Calculated properties

[r2SCAN+rVV10] InScMnTe3 (space group P21/m): Mn-projected spin moment magnitude from a calculation with spin-orbit coupling = 4.18 μ_B
[HSE06 + SOC] CaSr2O3 (space group P-3m1), holes: Seebeck coefficient at 300 K and a carrier concentration of 1e+18 cm⁻³ = 649 uV/K, Seebeck coefficient at 300 K and a carrier concentration of 1e+19 cm⁻³ = 452 uV/K, Seebeck coefficient at 300 K and a carrier concentration of 1e+20 cm⁻³ = 266 uV/K, Seebeck coefficient at 300 K and a carrier concentration of 1e+21 cm⁻³ = 124 uV/K
[r2SCAN + SOC] ZnCd2O3 (space group Imm2) (remark: The undoped crystal's own electrons and holes change the coefficient by 10 μV/K or more up to 10¹⁸ per cm³ at 300 K, up to 10²⁰ at 600 K and up to 10²⁰ at 900 K, and the second set's often at heavier doping and lower temperature too. Those values, of which some even have their sign reversed, hang on the gap, and on giving electrons and holes the same relaxation time. r2SCAN usually makes a gap too narrow. HSE06 gives these bands a gap of 1.25 eV): Seebeck tensor component S_aa at 300 K without doping = -307 uV/K, Seebeck tensor component S_aa at 600 K without doping = -151 uV/K, Seebeck tensor component S_aa at 900 K without doping = -109 uV/K, b-axis Seebeck coefficient α_b (undoped, T = 300 K) = -286 uV/K, b-axis Seebeck coefficient α_b (undoped, T = 600 K) = -142 uV/K, b-axis Seebeck coefficient α_b (undoped, T = 900 K) = -105 uV/K
[DFT-r2SCAN] InBiO4 (space group P2/c), at a temperature of 600 K: frequency ω at which the normalized cumulative κ_L reaches 50% = 59 cm^-1, frequency ω at which the normalized cumulative κ_L reaches 90% = 204 cm^-1
[r2SCAN+rVV10] LaYAsTe (space group R3m): elastic stiffness C11 = 122 GPa, elastic stiffness C12 = 34.9 GPa, elastic stiffness C13 = 52.4 GPa, elastic stiffness C33 = 106 GPa, elastic stiffness C44 = 58.0 GPa, elastic stiffness C14 = 22.9 GPa
[r2SCAN+rVV10] NpPbCsTe3 (space group P21/m): calculated minimum direct energy gap = 0.37 eV, calculated energy gap including spin-orbit interaction = 0.00 eV
[rSCAN] SnLiNaF6 (space group P312), using the NaLiTiF6 cell parameters: calculated bandgap energy = 6.39 eV
[r2SCAN+rVV10] SnAg2K2Se4 (space group P2/c): rigidity modulus = 11.3 GPa, Young's modulus of elasticity = 29.9 GPa, Poisson's ratio = 0.32, density = 4.89 g cm⁻³, K = 28.0 GPa, elastic anisotropy (universal index) = 0.99 [experiment: SnAg2K2Se4 (monoclinic): density = 4.845 g/cm³ (single crystal, X-ray density)]